DFT results

[r2SCAN] W6V7 (R-3m): plasma energy ħω_p = 2.78 eV, RMS Fermi velocity = 2.58 ×10⁵ m/s, ρλ = 18.0 ×10⁻¹⁶ Ω m², lowest free-carrier plasma energy = 2.49 eV, Drude plasma energy (maximum over directions) = 2.91 eV, ρλ along the most favorable axis = 15.8 ×10⁻¹⁶ Ω m²
[r2SCAN+U+rVV10] Cu2AgK3Br8 (P-3m1): plasma energy ħω_p = 1.11 eV, RMS Fermi velocity = 2.16 ×10⁵ m/s, ρλ = 93.3 ×10⁻¹⁶ Ω m², lowest free-carrier plasma energy = 0.14 eV, Drude plasma energy (maximum over directions) = 1.36 eV, ρλ along the most favorable axis = 62.7 ×10⁻¹⁶ Ω m²
[r2SCAN] In3B2F8 (R-3m): plasma energy ħω_p = 2.20 eV, RMS Fermi velocity = 4.49 ×10⁵ m/s, ρλ = 48.8 ×10⁻¹⁶ Ω m², lowest free-carrier plasma energy = 0.01 eV, Drude plasma energy (maximum over directions) = 2.69 eV, ρλ along the most favorable axis = 32.6 ×10⁻¹⁶ Ω m²
[r2SCAN+U+rVV10] Cs3Mn2Br8 (R-3m): plasma energy ħω_p = 1.01 eV, RMS Fermi velocity = 1.44 ×10⁵ m/s, ρλ = 79.8 ×10⁻¹⁶ Ω m², lowest free-carrier plasma energy = 0.15 eV, Drude plasma energy (maximum over directions) = 1.23 eV, ρλ along the most favorable axis = 53.9 ×10⁻¹⁶ Ω m²
[r2SCAN] Zr5Ti4Ir4 (I4/m): plasma energy ħω_p = 2.29 eV, RMS Fermi velocity = 2.35 ×10⁵ m/s, ρλ = 24.7 ×10⁻¹⁶ Ω m², lowest free-carrier plasma energy = 2.17 eV, Drude plasma energy (maximum over directions) = 2.50 eV, ρλ along the most favorable axis = 21.0 ×10⁻¹⁶ Ω m²
[r2SCAN] Nb2Ni9Al (P4/mmm): plasma energy ħω_p = 2.32 eV, RMS Fermi velocity = 1.86 ×10⁵ m/s, ρλ = 19.6 ×10⁻¹⁶ Ω m², lowest free-carrier plasma energy = 1.79 eV, Drude plasma energy (maximum over directions) = 2.55 eV, ρλ along the most favorable axis = 15.7 ×10⁻¹⁶ Ω m²
[r2SCAN+rVV10] Bi2Zn2Ba3Sb2 (C2/m): plasma energy ħω_p = 1.36 eV, RMS Fermi velocity = 3.78 ×10⁵ m/s, ρλ = 107 ×10⁻¹⁶ Ω m², lowest free-carrier plasma energy = 0.47 eV, Drude plasma energy (maximum over directions) = 1.81 eV, ρλ along the most favorable axis = 64.1 ×10⁻¹⁶ Ω m²
[r2SCAN] La6RhGe2 (P-62m): plasma energy ħω_p = 2.22 eV, RMS Fermi velocity = 2.17 ×10⁵ m/s, ρλ = 23.9 ×10⁻¹⁶ Ω m², lowest free-carrier plasma energy = 2.20 eV, Drude plasma energy (maximum over directions) = 2.27 eV, ρλ along the most favorable axis = 23.3 ×10⁻¹⁶ Ω m²
[r2SCAN] HfMn3B2 (P6/mmm): plasma energy ħω_p = 3.92 eV, RMS Fermi velocity = 3.78 ×10⁵ m/s, ρλ = 13.8 ×10⁻¹⁶ Ω m², lowest free-carrier plasma energy = 2.95 eV, Drude plasma energy (maximum over directions) = 5.35 eV, ρλ along the most favorable axis = 9.10 ×10⁻¹⁶ Ω m²
[r2SCAN] YPd2Al (R-3m): plasma energy ħω_p = 6.14 eV, RMS Fermi velocity = 7.39 ×10⁵ m/s, ρλ = 10.3 ×10⁻¹⁶ Ω m², lowest free-carrier plasma energy = 4.43 eV, Drude plasma energy (maximum over directions) = 6.84 eV, ρλ along the most favorable axis = 8.57 ×10⁻¹⁶ Ω m²
[r2SCAN] Cr8Mo (I4/mmm): plasma energy ħω_p = 2.76 eV, RMS Fermi velocity = 4.83 ×10⁵ m/s, ρλ = 32.4 ×10⁻¹⁶ Ω m², lowest free-carrier plasma energy = 2.57 eV, Drude plasma energy (maximum over directions) = 3.11 eV, ρλ along the most favorable axis = 25.2 ×10⁻¹⁶ Ω m²
[r2SCAN] NiMoP2 (P63/mmc): plasma energy ħω_p = 3.40 eV, RMS Fermi velocity = 4.78 ×10⁵ m/s, ρλ = 20.8 ×10⁻¹⁶ Ω m², lowest free-carrier plasma energy = 3.34 eV, Drude plasma energy (maximum over directions) = 3.51 eV, ρλ along the most favorable axis = 20.1 ×10⁻¹⁶ Ω m²